Ca1 Se6 Sr5 (C2/m, no. 12)
functional: r2SCAN+rVV10
Cv(50 K): 120 J/(mol K)
Cv(100 K): 228 J/(mol K)
Cv(200 K): 278 J/(mol K)
Cv(298 K): 289 J/(mol K)
Cv(600 K): 296 J/(mol K)
Cv(1000 K): 299 J/(mol K)

F6 Rb2 Rh1 (P-3m1, no. 164)
functional: DFT (r2SCAN)
Cv(50 K): 68.4 J/(mol K)
Cv(100 K): 120.6 J/(mol K)
Cv(200 K): 173.7 J/(mol K)
Cv(298 K): 196.2 J/(mol K)
Cv(600 K): 216.0 J/(mol K)
Cv(1000 K): 221.4 J/(mol K)

YBi(PO4)2 (I-4m2)
functional: DFT (r2SCAN)
Cv(50 K): 32 J/(mol K)
Cv(100 K): 89 J/(mol K)
Cv(200 K): 160 J/(mol K)
Cv(298 K): 203 J/(mol K)
Cv(600 K): 262 J/(mol K)
Cv(1000 K): 284 J/(mol K)

ZrGe2 (Cmcm)
functional: DFT (r2SCAN)
Cv(50 K): 17.4 J/(mol K)
Cv(100 K): 46.8 J/(mol K)
Cv(200 K): 65.7 J/(mol K)
Cv(298 K): 70.5 J/(mol K)
Cv(600 K): 73.8 J/(mol K)
Cv(1000 K): 74.4 J/(mol K)

tetragonal CuRh2O4
functional: DFT (r2SCAN)
Cv(50 K): 19.6 J/(mol K)
Cv(100 K): 50.4 J/(mol K)
Cv(200 K): 102.9 J/(mol K)
Cv(298 K): 133.0 J/(mol K)
Cv(600 K): 162.4 J/(mol K)
Cv(1000 K): 170.1 J/(mol K)

La1 Ni1 Si2 (Cmcm, no. 63)
functional: DFT (r2SCAN)
Cv(50 K): 19.2 J/(mol K)
Cv(100 K): 51.6 J/(mol K)
Cv(200 K): 81.6 J/(mol K)
Cv(298 K): 90.8 J/(mol K)
Cv(600 K): 97.2 J/(mol K)
Cv(1000 K): 98.8 J/(mol K)

CdI2-type vanadous chloride (VCl2)
functional: r2SCAN+U+rVV10
Cv(50 K): 14.1 J/(mol K)
Cv(100 K): 39.0 J/(mol K)
Cv(200 K): 61.8 J/(mol K)
Cv(298 K): 68.4 J/(mol K)
Cv(600 K): 73.2 J/(mol K)
Cv(1000 K): 74.1 J/(mol K)
experiment: heat capacity 72.23 J/(mol K) (298 K)

HoPtSb (F-43m)
functional: DFT (r2SCAN)
Cv(50 K): 33.0 J/(mol K)
Cv(100 K): 58.8 J/(mol K)
Cv(200 K): 70.2 J/(mol K)
Cv(298 K): 72.6 J/(mol K)
Cv(600 K): 74.4 J/(mol K)
Cv(1000 K): 74.7 J/(mol K)

silicon diphosphate (SiP2O7) (P21/c, no. 14)
functional: DFT (r2SCAN)
Cv(50 K): 7 J/(mol K)
Cv(100 K): 36 J/(mol K)
Cv(200 K): 100 J/(mol K)
Cv(298 K): 143 J/(mol K)
Cv(600 K): 206 J/(mol K)
Cv(1000 K): 231 J/(mol K)

cubic Laves phase HfCo2
functional: DFT (r2SCAN)
Cv(50 K): 18.6 J/(mol K)
Cv(100 K): 44.4 J/(mol K)
Cv(200 K): 64.2 J/(mol K)
Cv(298 K): 69.6 J/(mol K)
Cv(600 K): 73.5 J/(mol K)
Cv(1000 K): 74.4 J/(mol K)

lead(II) zirconate (PbZrO3) (R-3, no. 148)
functional: r2SCAN+rVV10
Cv(50 K): 26.0 J/(mol K)
Cv(100 K): 51.0 J/(mol K)
Cv(200 K): 85.0 J/(mol K)
Cv(298 K): 102.0 J/(mol K)
Cv(600 K): 118.0 J/(mol K)
Cv(1000 K): 122.0 J/(mol K)

BaTh(PO4)2 (C2/c)
functional: DFT (r2SCAN)
Cv(50 K): 47 J/(mol K)
Cv(100 K): 98 J/(mol K)
Cv(200 K): 163 J/(mol K)
Cv(298 K): 204 J/(mol K)
Cv(600 K): 262 J/(mol K)
Cv(1000 K): 284 J/(mol K)

Ca1 Na2 O12 V4 (P4/nbm, no. 125)
functional: DFT (r2SCAN)
Cv(50 K): 61 J/(mol K)
Cv(100 K): 167 J/(mol K)
Cv(200 K): 289 J/(mol K)
Cv(298 K): 352 J/(mol K)
Cv(600 K): 429 J/(mol K)
Cv(1000 K): 456 J/(mol K)

half-Heusler ZrRhSb
functional: DFT (r2SCAN)
Cv(50 K): 18.3 J/(mol K)
Cv(100 K): 47.7 J/(mol K)
Cv(200 K): 66.3 J/(mol K)
Cv(298 K): 70.8 J/(mol K)
Cv(600 K): 73.8 J/(mol K)
Cv(1000 K): 74.4 J/(mol K)

F8 Ni2 Pd1 (C2/m, no. 12)
functional: r2SCAN+U
Cv(50 K): 35 J/(mol K)
Cv(100 K): 100 J/(mol K)
Cv(200 K): 186 J/(mol K)
Cv(298 K): 224 J/(mol K)
Cv(600 K): 260 J/(mol K)
Cv(1000 K): 270 J/(mol K)

Se4 Tl3 V1 (I-43m, no. 217)
functional: r2SCAN+rVV10
Cv(50 K): 118.4 J/(mol K)
Cv(100 K): 157.6 J/(mol K)
Cv(200 K): 182.4 J/(mol K)
Cv(298 K): 191.2 J/(mol K)
Cv(600 K): 197.6 J/(mol K)
Cv(1000 K): 198.4 J/(mol K)

AgRu2(P2O7)2 (P-1)
functional: DFT (r2SCAN)
Cv(50 K): 59 J/(mol K)
Cv(100 K): 136 J/(mol K)
Cv(200 K): 258 J/(mol K)
Cv(298 K): 338 J/(mol K)
Cv(600 K): 452 J/(mol K)
Cv(1000 K): 494 J/(mol K)

As7 Ga8 N1 (F-43m, no. 216)
functional: DFT (r2SCAN)
Cv(50 K): 101 J/(mol K)
Cv(100 K): 222 J/(mol K)
Cv(200 K): 331 J/(mol K)
Cv(298 K): 365 J/(mol K)
Cv(600 K): 390 J/(mol K)
Cv(1000 K): 395 J/(mol K)

full-Heusler Fe2TaAl (Fm-3m)
functional: DFT (r2SCAN)
Cv(50 K): 9.6 J/(mol K)
Cv(100 K): 38.8 J/(mol K)
Cv(200 K): 74.8 J/(mol K)
Cv(298 K): 87.2 J/(mol K)
Cv(600 K): 96.4 J/(mol K)
Cv(1000 K): 98.4 J/(mol K)

ordered LaIn0.5Ga0.5O3 (P21/c, no. 14)
functional: DFT (r2SCAN)
Cv(50 K): 18.5 J/(mol K)
Cv(100 K): 47.5 J/(mol K)
Cv(200 K): 85.5 J/(mol K)
Cv(298 K): 102.5 J/(mol K)
Cv(600 K): 118.0 J/(mol K)
Cv(1000 K): 122.5 J/(mol K)

potassium ammonozincate (K2Zn(NH2)4) (P-1, no. 2)
functional: DFT (r2SCAN)
Cv(50 K): 51 J/(mol K)
Cv(100 K): 108 J/(mol K)
Cv(200 K): 177 J/(mol K)
Cv(298 K): 216 J/(mol K)
Cv(600 K): 268 J/(mol K)
Cv(1000 K): 302 J/(mol K)

BaNd2Sc2O7 (P42/mnm)
functional: DFT (r2SCAN)
Cv(50 K): 43 J/(mol K)
Cv(100 K): 112 J/(mol K)
Cv(200 K): 204 J/(mol K)
Cv(298 K): 246 J/(mol K)
Cv(600 K): 283 J/(mol K)
Cv(1000 K): 293 J/(mol K)

Fe3 Ni4 (Immm, no. 71)
functional: DFT (r2SCAN)
Cv(50 K): 26.6 J/(mol K)
Cv(100 K): 91.0 J/(mol K)
Cv(200 K): 145.6 J/(mol K)
Cv(298 K): 160.3 J/(mol K)
Cv(600 K): 170.8 J/(mol K)
Cv(1000 K): 173.6 J/(mol K)

Bi1 Te3 Y1 (P21/m, no. 11)
functional: r2SCAN+rVV10
Cv(50 K): 70.0 J/(mol K)
Cv(100 K): 104.5 J/(mol K)
Cv(200 K): 119.0 J/(mol K)
Cv(298 K): 122.0 J/(mol K)
Cv(600 K): 124.0 J/(mol K)
Cv(1000 K): 124.5 J/(mol K)

Eu1 Tl2 (P63/mmc, no. 194)
functional: DFT (r2SCAN)
Cv(50 K): 53.4 J/(mol K)
Cv(100 K): 68.1 J/(mol K)
Cv(200 K): 73.2 J/(mol K)
Cv(298 K): 74.1 J/(mol K)
Cv(600 K): 74.7 J/(mol K)
Cv(1000 K): 74.7 J/(mol K)

B2 Co1 Ir5 Mg2 (P4/mbm, no. 127)
functional: DFT (r2SCAN)
Cv(50 K): 56 J/(mol K)
Cv(100 K): 125 J/(mol K)
Cv(200 K): 190 J/(mol K)
Cv(298 K): 216 J/(mol K)
Cv(600 K): 240 J/(mol K)
Cv(1000 K): 246 J/(mol K)

Cl1 H2 O6 Rb1 Se2 Zn1 (P2/c, no. 13)
functional: DFT (r2SCAN)
Cv(50 K): 72 J/(mol K)
Cv(100 K): 130 J/(mol K)
Cv(200 K): 194 J/(mol K)
Cv(298 K): 230 J/(mol K)
Cv(600 K): 278 J/(mol K)
Cv(1000 K): 299 J/(mol K)

Fe1 La2 O7 Sb1 (Imma, no. 74)
functional: r2SCAN+U
Cv(50 K): 34 J/(mol K)
Cv(100 K): 94 J/(mol K)
Cv(200 K): 178 J/(mol K)
Cv(298 K): 219 J/(mol K)
Cv(600 K): 257 J/(mol K)
Cv(1000 K): 268 J/(mol K)

Mn2 Nb1 O7 P1 (Cm, no. 8)
functional: r2SCAN+U
Cv(50 K): 35 J/(mol K)
Cv(100 K): 89 J/(mol K)
Cv(200 K): 158 J/(mol K)
Cv(298 K): 197 J/(mol K)
Cv(600 K): 246 J/(mol K)
Cv(1000 K): 263 J/(mol K)

BaCo(SeO3)2 (Pnma)
functional: r2SCAN+U
Cv(50 K): 49 J/(mol K)
Cv(100 K): 104 J/(mol K)
Cv(200 K): 164 J/(mol K)
Cv(298 K): 195 J/(mol K)
Cv(600 K): 232 J/(mol K)
Cv(1000 K): 242 J/(mol K)

C2 Cd1 O6 Rb2 (R-3m, no. 166)
functional: DFT (r2SCAN)
Cv(50 K): 62 J/(mol K)
Cv(100 K): 121 J/(mol K)
Cv(200 K): 165 J/(mol K)
Cv(298 K): 190 J/(mol K)
Cv(600 K): 234 J/(mol K)
Cv(1000 K): 256 J/(mol K)

Ca3 N7 P3 (P2/c, no. 13)
functional: DFT (r2SCAN)
Cv(50 K): 30 J/(mol K)
Cv(100 K): 83 J/(mol K)
Cv(200 K): 160 J/(mol K)
Cv(298 K): 209 J/(mol K)
Cv(600 K): 280 J/(mol K)
Cv(1000 K): 306 J/(mol K)